First-principles data

DFT (r2SCAN) gives triclinic Ni5Cu3Zn3 (P1) a resistivity × MFP, worst axis of 13.3 ×10⁻¹⁶ Ω m².